DFT results

## GaIn2Sb3 [P3m1], neutral antimony on the indium site (site 1 of 2), calculated in a cell of 24 atoms
PBE results
density of states within about 0.4 eV of the Fermi energy: 0.153 states/eV per atom

## Cr2O(PO4) [I41/amd]
PBE results
magnetic moment: 0.00 μ_B/atom

## Sc4Ag3Rh [Im-3m]
WC results
density of states within about 0.4 eV of the Fermi energy: 0.817 states/eV per atom

## InZnCa [P-62m]
r2SCAN results
mass per unit volume: 5.19 g/cm^3
cohesive energy per atom: 2.40 eV per atom
electronic density of states at the Fermi level N(E_F): 0.45 per eV per atom

## 3C-SiC [F-43m], ε_[001] = +2%, uniaxial
GFN1-xTB (tight binding) results
strain energy: 3.452 meV per atom
uniaxial stress (tension positive): 4.958 GPa

## Ti [P6/mmm], P = 12 GPa
PET-OMAD-S (machine-learned potential) results
remark: without LO-TO splitting
highest phonon wavenumber at q = 0 (without LO–TO splitting): 228 1/cm

## SnPbBr4 [P21]
rev-vdW-DF2 results
magnetic moment: 0.00 μ_B/atom

## Ba3NaSiSb [Pmn21]
HSE06 results
computed lowest direct bandgap: 0.57 eV

## CoV3 [Pm-3n]
PBE results
compression modulus: 212 GPa

## Al4VSc [F-43m]
r2SCAN results
shear elastic modulus: 85 GPa
Young's modulus E: 197 GPa

## CoCs2P2 [Cmcm], double counting: fixed, kelvin: 600
PBEsol+DMFT at 600 K with a fixed double counting, paramagnetic results
energy gap from paramagnetic DMFT: 0.0 eV
DMFT mass renormalization: 6.5
Sommerfeld coefficient γ per formula unit from DMFT: 55.7 mJ/(mol K²)
largest screened local moment along one axis from paramagnetic DMFT: 1.0 Bohr magnetons
max. local √⟨m_z²⟩ (DMFT): 1.45 Bohr magnetons

## OsSe2 [Pnnm]
HSEsol results
computed lowest direct bandgap: 1.178 eV

## TlSc3B [Pm-3m]
PBE results
mass per unit volume: 5.64 g/cm^3
energy relative to competing phases: 60 meV per atom
cohesive energy per atom: 4.48 eV per atom
electronic density of states at the Fermi level N(E_F): 0.96 per eV per atom

## AuLaAs [P4/nmm]
r2SCAN results
magnetic moment: 0.00 μ_B/atom

## HgF2 [Fm-3m]
GW (G0W0@PBE) results
computed E_g: 2.44 eV

## Bi2CuO2I3 [P4/nmm]
r2SCAN+rVV10 results
formation energy from the elements: -0.86 eV per atom